Computed values

ordered GaP0.5As0.5 (P3m1, no. 156) | r²SCAN+D4 | cell volume (4 atoms): 84.86 Å³
MgHgZnS3 (P3m1) | PET-OMAD-S+D3(BJ) (machine-learned potential) | volume of the unit cell: 129.5 Å³ | number of formula units Z: 1
Ca2GaN (Cmcm) | r2SCAN | unit cell volume: 325.1 Å³ | number of formula units Z: 4 | volume per atom: 20.32 Å³
YPd5Se (P4/mmm, no. 123) | BEEF-vdW | volume of the unit cell (7 atoms): 127.0 Å³
KNbCl6 (F-43m, no. 216) | r²SCAN+rVV10 | volume of the conventional unit cell (32 atoms): 930.9 Å³
Hf2Ni6B (Fm-3m) | PBEsol | unit cell volume: 427.4 Å³ | number of formula units Z: 4
Cs2AgTlCl2F4 (I4/mmm, no. 139) | r²SCAN+SOC | unit-cell volume (20 atoms): 468.4 Å³
Li2MgSnGe2 (R3m, no. 160) | PET-MAD-S 1.6 (machine-learned potential) | unit cell volume (hexagonal axes): 379.8 Å³ | number of atoms in the cell: 18 | volume per atom: 21.10 Å³
CuBC4N4 (P-43m) | TM | volume of the unit cell (10 atoms): 157.7 Å³ | volume per atom: 15.77 Å³
CrTeBr (I41md, no. 109) | r²SCAN+rVV10 | conventional cell volume (Z = 8): 633.1 Å³
Cs2Li2BaBr6 (C2/m, no. 12) | r²SCAN+rVV10 | unit-cell volume (Z = 2): 848.5 Å³
cubic spinel CdIn2O4 | MACE-MPA-0 (machine-learned potential) | unit-cell volume (56 atoms): 809.5 Å³ | volume per atom: 14.46 Å³
CsAg2P4 (I4/mmm, no. 139) | r2SCAN | unit cell volume (Z = 2): 325.6 Å³
Ca4NiZn3 (Pmm2, no. 25) | r2SCAN | unit cell volume (Z = 1): 200.0 Å³ | volume per atom: 25.00 Å³
PbCrO4 (P21/c) | optB86b-vdW | volume of the conventional unit cell: 352.3 Å³ | number of formula units Z: 4
Mn2CoGe (F-43m, no. 216) | PET-OMat-S (machine-learned potential) | conventional cell volume (Z = 4): 188.1 Å³